Simulation summary

- NiPtSi3 in P-3m1, No. 164: r2SCAN unit cell volume (10 atoms) 142.7 Å³
- ZrRh2Li in P4/mmm: HSE06 unit cell volume 59.11 Å³, number of formula units Z 1